Calculated properties

r2SCAN run on Ag3CuIn (P-1) finished: maximum ρλ over the transport axes = 12.6 ×10⁻¹⁶ Ω m²
r2SCAN run on Ga2RuY8 (C2/m) finished: maximum ρλ over the transport axes = 42.5 ×10⁻¹⁶ Ω m², spin polarization of the current = 1 %
r2SCAN run on AuGaMg2Sr (I4mm) finished: maximum ρλ over the transport axes = 12.5 ×10⁻¹⁶ Ω m²
r2SCAN run on Al3AuCoNiZr3 (P-6) finished: maximum ρλ over the transport axes = 264 ×10⁻¹⁶ Ω m²
r2SCAN run on Ba2Mg5Sn3 (Ibam) finished: maximum ρλ over the transport axes = 80.8 ×10⁻¹⁶ Ω m²
r2SCAN run on AuLa2Ni3Sn4 (P-4m2) finished: maximum ρλ over the transport axes = 20.0 ×10⁻¹⁶ Ω m²
r2SCAN+rVV10 run on AsBiY2 (P6_3/mmc) finished: maximum ρλ over the transport axes = 95.7 ×10⁻¹⁶ Ω m²
r2SCAN run on Al3PtSc3Si2 (P-62m) finished: maximum ρλ over the transport axes = 25.1 ×10⁻¹⁶ Ω m²
r2SCAN run on MgFeAl4 (Pmma) finished: maximum ρλ over the transport axes = 25.6 ×10⁻¹⁶ Ω m², spin polarization of the current = 45 %
r2SCAN run on AlLaPt2Si (P4/nmm) finished: maximum ρλ over the transport axes = 25.6 ×10⁻¹⁶ Ω m²
r2SCAN run on Ba3In3Zn2 (Cmcm) finished: maximum ρλ over the transport axes = 58.8 ×10⁻¹⁶ Ω m²
r2SCAN run on FeMn6Ru (Cmmm) finished: maximum ρλ over the transport axes = 36.4 ×10⁻¹⁶ Ω m², spin polarization of the current = -2 %
r2SCAN run on Y2Pd3Ge4 (Cmce) finished: maximum ρλ over the transport axes = 24.2 ×10⁻¹⁶ Ω m²
r2SCAN run on AlCaNi (Pbcm) finished: maximum ρλ over the transport axes = 41.8 ×10⁻¹⁶ Ω m²
r2SCAN run on Bi2In3Mg8 (Cmmm) finished: maximum ρλ over the transport axes = 31.2 ×10⁻¹⁶ Ω m²
r2SCAN run on B4CaV (P6/mmm) finished: maximum ρλ over the transport axes = 24.6 ×10⁻¹⁶ Ω m²
r2SCAN+rVV10 run on SeSn (Fmm2) finished: maximum ρλ over the transport axes = 349 ×10⁻¹⁶ Ω m²
r2SCAN run on Ca4PdAu3 (I4/mmm) finished: maximum ρλ over the transport axes = 11.1 ×10⁻¹⁶ Ω m²
r2SCAN run on Mg3Rh4Sn4 (Immm) finished: maximum ρλ over the transport axes = 19.2 ×10⁻¹⁶ Ω m²
r2SCAN run on BaRu4Si4 (P42/n) finished: maximum ρλ over the transport axes = 125 ×10⁻¹⁶ Ω m²
r2SCAN run on Ca2Co12As7 (P-6) finished: maximum ρλ over the transport axes = 95.8 ×10⁻¹⁶ Ω m², spin polarization of the current = 43 %
r2SCAN run on Mg3AlSn2 (Cmmm) finished: maximum ρλ over the transport axes = 10.8 ×10⁻¹⁶ Ω m²
r2SCAN run on Pt3Zn2Al (Cmmm) finished: maximum ρλ over the transport axes = 17.8 ×10⁻¹⁶ Ω m²
r2SCAN run on Ca6Au5Ga (Immm) finished: maximum ρλ over the transport axes = 17.3 ×10⁻¹⁶ Ω m²